1. amorphous Ta2O5, interstitial Fe: HSE06 hybrid DFT (remark: this method missed its lab check; a learned potential made the glass) σ of the vertical level E − EV over sites, q = +3 → +2 0.16 eV, σ of the vertical level E − EV over sites, q = +2 → +3 0.18 eV, σ of the vertical level E − EV over sites, q = +1 → +2 0.24 eV
2. InSb2S4Cl (space group C2/m), Mn dopant on an In site (Mn_{In}), at the allowed chemical potentials that minimize its formation energy: r2SCAN+rVV10 with HSE06 band edges formation energy at the VBM for charge state -1 1.36 eV
3. AlNH2 (space group P3m1): r2SCAN+D3(BJ) density ρ 1.881 g cm⁻³, average nearest-neighbour interatomic distance 1.316 Å, lattice constant a 3.126 Å, unit-cell parameter c 4.486 Å, mean first-shell distance at the Al site 1.604 Å
4. film of cubic ZrN(100) on fcc Cu(100): r2SCAN+rVV10 work of separation W_sep 2.23 J/m^2, shortest interatomic distance across the interface 2.26 Å, work function difference (ZrN minus Cu) -2.58 eV
5. SrMg2BiSb (space group P3m1): r2SCAN+rVV10 and r2SCAN maximum longitudinal piezoelectric coefficient e33* 0.01 C/m2, maximum longitudinal piezoelectric strain coefficient 0.2 pC/N, maximum shear piezoelectric response d_shear 0.3 pC/N, magnitude of the hydrostatic piezoelectric strain constant 0.0 pC/N, maximum g33 over all directions 1.5 mV m/N, largest squared thickness coupling factor 0.0 %
6. Sb2TeS2 (space group R3m): r2SCAN and r2SCAN+rVV10 maximum Pockels coefficient r_max 25.0 pm/V, max. electro-optic FOM (n³r) 2207 pm/V, highest n³r normalized by the relative permittivity in the field direction 27.4 pm/V
7. film of tetragonal InGaP2(100) [zincblende (110)] on trigonal CaMg2Sb2(0001): r2SCAN+rVV10 work of separation W_sep 0.893 J/m^2, shortest interatomic distance across the interface 2.49 Å, interface dipole Δ 0.980 eV
8. monoclinic Cu3SbS3, 121Sb Mössbauer spectrum: r2SCAN meta-GGA average Mössbauer isomer shift (IS) referenced to InSb -4.76 mm/s
9. In2Sn2Se5 (space group C2/m): r2SCAN+rVV10 Pugh's ratio B/G 3.57, compressional wave velocity 2.58 km s⁻¹, transverse sound velocity 1.17 km s⁻¹, Debye-averaged speed of sound 1.32 km s⁻¹, Debye temperature θD 126 K, κph,min 0.28 W/m·K
10. Li2NpBr6 (space group P-31c): r2SCAN+rVV10 shifted to the HSE06 gap ordinary index no at 589 nm (E ⊥ c) 1.97, RI at 589 nm (along c) 1.92
11. Ni3InSnSe2 (space group R-3m): r2SCAN meta-GGA DOS within ~0.2 eV of EF 0.480 states/eV per atom
12. Bi2PdIrO8 (space group P2/m): r2SCAN meta-GGA mean Bader basin volume V_Bader of Bi 15.4 Å³, mean Bader basin volume V_Bader of Pd 12.5 Å³, mean Bader basin volume V_Bader of Ir 12.2 Å³, mean Bader basin volume V_Bader of O 12.8 Å³
13. SrAl2Si2 (space group P-3m1), (10-10) face, terminated by a half layer of Sr over AlSi: r2SCAN meta-GGA work function φ 2.53 eV
14. ScPSe3S (space group P-1), N dopant on a Se site (N_{Se}), Wyck. 2i, x/a = 0.12, y/b = 0.54, z/c = 0.79: r2SCAN+rVV10 with HSE06 band edges zero-phonon line for electron capture in charge state 0 1.37 eV, relaxation energy for electron capture in charge state 0 0.46 eV, average phonon energy ⟨ħω⟩ for electron trapping at a defect of charge 0 33 meV, lower limit of the Huang-Rhys parameter for electron capture at q = 0 13.9, classical activation energy for non-radiative electron capture by a centre of charge 0 0.45 eV, PL band maximum ħω_max for radiative capture of a CBM electron in charge state 0 0.91 eV
15. LaPdBr (space group P-3m1): r2SCAN+rVV10 magnitude of e²qQ/h at the Br site 16.8 MHz, highest zero-field quadrupole resonance frequency of the Br nuclei 8.40 MHz
16. Dy2Co(SO4)2(TeO3)2 (space group P-1): r2SCAN+U effective valence band density of states (300 K) 5.2e+20 cm^-3, energy separation to the next valence band of the same spin 0.07 eV, energy separation between the spin-up and spin-down valence-band maxima 0.04 eV